Simulation summary

Compound & Symmetry & Case & Method & Remark & Result \\
\hline
CaAl2Te4 & I422 & - & HSE06 & - & computed electronic band gap 2.1 eV \\
BaVAsO6 & P312 & - & r2SCAN & - & E_f -2.3 eV atom⁻¹ \\
Ba2Mg15Zn2 & R-3m & - & r2SCAN & - & ε′(633 nm) -22; imaginary part of the relative permittivity at 633 nm 18 \\
Sc2SiS & R-3m & - & HSE06 + spin-orbit coupling & - & S_undoped(300 K) -4 uV/K; S_undoped(600 K) -8 uV/K; S_undoped(900 K) -12 uV/K \\
BiB4O6(OH)3 & P-1 & holes in the valence band & HSE06 + spin-orbit coupling & - & Seebeck coefficient (1e+18 cm⁻³ doping, 300 K) 679 uV/K; Seebeck coefficient (1e+19 cm⁻³ doping, 300 K) 481 uV/K; Seebeck coefficient (1e+20 cm⁻³ doping, 300 K) 282 uV/K; Seebeck coefficient (1e+21 cm⁻³ doping, 300 K) 88 uV/K \\
Ba2ZrTiO6 & Fm-3m & Ti vacancy defect & r²SCAN with HSE06 band edges & further charges may be stable & number of unpaired spins in charge state +1 1; number of unpaired spins in charge state 0 0.00; number of unpaired spins in charge state -4 0.00 \\
CaCu3Ge & Cmcm & - & r2SCAN & - & intraband plasma frequency 4.09 eV; root-mean-square Fermi velocity 4.95 ×10⁵ m/s; electrical resistivity times electron MFP 15.6 ×10⁻¹⁶ Ω m²; minimum plasma frequency 3.83 eV; maximum plasma frequency 4.27 eV; ρλ along the most favorable axis 14.4 ×10⁻¹⁶ Ω m² \\
Im-3m Na (110)/I41md TaAs (101) interface & - & - & r²SCAN+rVV10 & - & interfacial work of separation 1.64 J/m2; shortest interatomic distance across the interface 2.79 Å; work function difference (Na minus TaAs) -2.55 eV \\
MgZnK2F6 & Fm-3m & same cell size and shape as MgZnTl2F6 & PBEsol & - & ε(0) 10 \\
pyrite-type magnesium ditelluride & - & conduction electrons & r²SCAN + spin-orbit coupling & The undoped crystal's own electrons and holes change the coefficient by 10 μV/K or more up to 10¹⁸ per cm³ at 900 K, and the second set's often at heavier doping and lower temperature too. Those values hang on the gap, and on giving electrons and holes the same relaxation time. r2SCAN usually makes a gap too narrow. HSE06 gives these bands a gap of 1.73 eV & maximum PF/τ at 300 K 7.0 ×10¹⁰ W/(m K² s); maximum PF/τ at 600 K 16 ×10¹⁰ W/(m K² s); maximum PF/τ at 900 K 26 ×10¹⁰ W/(m K² s) \\
K3NbSe4 & Pnma & Br dopant on a Se site, 8d site (0.17, 0.57, 0.95) & HSE06 & further charges may be stable & (1+/0) charge transition level above the VBM 1.74 eV; (1+/0) charge transition level below the CBM 0.92 eV \\
Mg3Nb6O11 & P-3m1 & Sr dopant on a Mg site (4-fold site), 1/6 substitution & PET-MAD-S 1.6 (machine-learned potential) & - & substitution energy 0.2 eV \\
Zn4SbP3Cl4 & Cm & - & r²SCAN+D3(BJ) & - & density ρ 3.724 g/cm³; mean distance to the closest neighbouring atom 2.297 Å; lattice constant a 8.422 Å; unit-cell parameter b 7.189 Å; lattice parameter c 9.346 Å; β angle of the conventional unit cell 103.0 deg \\
FeNiIrGa & F-43m & - & r2SCAN & - & average volume per atom 13 Å³ per atom \\
K3YIr2O9 & P63/mmc & - & HSE06 & - & computed electronic band gap 2.0 eV \\
zinc dichromate (ZnCr2O7) & P21 & - & r2SCAN & - & average Bader charge of Zn 1.48 e; average Bader charge of Cr 2.21 e; average Bader charge of O -0.84 e \\